First-principles data

Compound, Space group, Theory, Result
BeTaBO5, P21/c, r2SCAN, unit cell volume (32 atoms) 275.5 Å³
KPS3, "C2/m, #12", PBE, unit cell volume (20 atoms) 577.6 Å³
lithium zinc arsenide, "Cmc2_1, #36", r2SCAN+D3(BJ)-ATM, unit cell volume 195.5 Å³; number of atoms in the cell 12
KLi2CuCl4, "I-42m, #121", r2SCAN+rVV10, unit cell volume (Z = 2) 343.8 Å³; volume per atom 21.49 Å³
Mg2LiNi3In2, P-4m2, PBE, unit cell volume 122.6 Å³; number of atoms in the cell 8
BaZnFeH6, "F-43m, #216", PBEsol, unit cell volume (36 atoms) 364.8 Å³; volume per atom 10.13 Å³
NaRaBS3, C2/m, r2SCAN, unit cell volume (24 atoms) 575.3 Å³
AgCo3Pd2Se8, R3m, r2SCAN, unit cell volume (hexagonal axes) 809.3 Å³; number of atoms in the cell 42
Mn2VAl, Fm-3m, r2SCAN, unit cell volume 221.9 Å³; number of atoms in the cell 16
BaCoRhGe2, "I-4m2, #119", TPSS, unit cell volume 198.4 Å³; number of formula units Z 2
Ta2CrMn3, "R-3m, #166", SevenNet-0 (machine-learned potential), "unit cell volume (hexagonal axes, Z = 3) 242.4 Å³"
Y7InO12, Pm, PBEsol, unit cell volume (20 atoms) 266.9 Å³
sulphur, "P3_121, #152", r2SCAN+D3(BJ), unit cell volume 74.63 Å³; number of atoms in the cell 3; volume per atom 24.88 Å³
Zr4Ag, "I4/m, #87", PBEsol, unit cell volume (10 atoms) 207.8 Å³
AuZn5, P-62m, PET-OMat-S (machine-learned potential), unit cell volume (Z = 1) 91.69 Å³; volume per atom 15.28 Å³
α-SnCN2H5I3, "Amm2, #38", PET-OMat-S (machine-learned potential), unit cell volume 532.7 Å³; number of atoms in the cell 24